trigonal Pb₅SnSe₆ in P-3m1, no. 164 was studied in GFN1-xTB (tight binding), where its conventional cell volume (Z = 1) equals 303.7 Å³.

Within SevenNet-0 (machine-learned potential), Pd3P in Pnma is found to have a unit cell volume (16 atoms) of 238.7 Å³.

Ta2W5 in R-3m was studied in DFT (PBEsol), where its cell volume V (hexagonal axes, Z = 3) equals 339.0 Å³.

Within DFT (LDA), marcasite-type FeSe2 in Pnnm is found to have a cell volume of 93.08 Å³, a number of atoms in the cell of 6 and a volume per atom of 15.51 Å³.

Within hybrid DFT (HSE06), Cd2TeSe in P-4m2 is found to have a cell volume V of 128.1 Å³ and a number of atoms in the cell of 4.

cubic lead scandium niobate was studied in hybrid DFT (HSE06), where its unit cell volume (Z = 4) equals 535.0 Å³.

Within DFT (LDA), tetragonal KCdBi in P4/nmm, no. 129 is found to have a cell volume of 187.1 Å³, a number of formula units Z of 2 and a volume per atom of 31.18 Å³.

Within DFT (r2SCAN), hexagonal ZrCuSn in P6₃mc, no. 186 is found to have a unit cell volume (Z = 2) of 112.7 Å³.

rhombohedral YGaCO in R-3m, no. 166 was studied in MACE-MPA-0 (machine-learned potential), where its unit cell volume (hexagonal axes, Z = 6) equals 327.6 Å³ and its volume per atom equals 13.65 Å³.

Within DFT (PBEsol), tetragonal NbSiC₂ in P-4m2, no. 115 is found to have a unit cell volume (Z = 1) of 48.90 Å³.

Within PET-MAD-S 1.6 (machine-learned potential), rhombohedral In₃Al₂As₄Sb in R3m, no. 160 is found to have a volume of the unit cell (hexagonal axes) of 819.4 Å³ and a number of atoms in the cell of 30.

Within DFT (r2SCAN), monoclinic K₂NbO₃(OH) in Cc, no. 9 is found to have a unit cell volume (Z = 4) of 425.0 Å³.

orthorhombic MnFeGa₂ in Pmmm, no. 47 was studied in DFT (r2SCAN), where its cell volume V (Z = 1) equals 53.84 Å³.

Within SevenNet-0 (machine-learned potential), CaPd2As2 in I4/mmm is found to have a unit-cell volume of 195.3 Å³ and a number of formula units Z of 2.

CH3N3O2S in P-1 was studied in r2SCAN+D3(BJ), where its unit-cell volume equals 222.1 Å³ and its number of formula units Z equals 2.

hexagonal Bi₂InGaO₆ in P-6m2, no. 187 was studied in MACE-MPA-0 (machine-learned potential), where its volume of the conventional unit cell equals 147.3 Å³ and its number of atoms in the cell equals 10.

rhombohedral InAl₃PSb₃ in R3m, no. 160 was studied in PET-OMAD-S (machine-learned potential), where its volume of the conventional unit cell (hexagonal axes) equals 674.2 Å³ and its number of formula units Z equals 3.

hexagonal Sc₆GaAl in P-6m2, no. 187 was studied in DFT (PBE), where its cell volume V equals 172.2 Å³ and its number of atoms in the cell equals 8.

RbLuZnF6 in F-43m was studied in DFT (r2SCAN), where its unit-cell volume equals 581.0 Å³ and its number of formula units Z equals 4.

Within hybrid DFT (HSE06), hexagonal yttrium disilicide is found to have a cell volume of 56.97 Å³ and a number of formula units Z of 1.

orthorhombic sodium metasilicate in Cmc2₁, no. 36 was studied in DFT (r2SCAN), where its volume of the conventional unit cell equals 304.1 Å³ and its number of formula units Z equals 4.

monoclinic Cd₂Sn₂BiAs₃ in C2, no. 5 was studied in PET-MAD-S 1.6 (machine-learned potential), where its cell volume V (16 atoms) equals 487.6 Å³.

Y2V2Si3O12 in I-42d was studied in r2SCAN+U+rVV10, where its volume of the unit cell (Z = 8) equals 1716 Å³.

monoclinic C₆FI₂N₃O₆ in C2, no. 5 was studied in PET-OMat-S+D3(BJ) (machine-learned potential), where its volume of the unit cell (Z = 2) equals 556.4 Å³.